{"formula": "F-43m BN(110) on Fm-3m Ag(110)", "xc": "r2SCAN+rVV10", "remark": "this method missed its lab check", "film's through-thickness static dielectric constant κ": 7.13}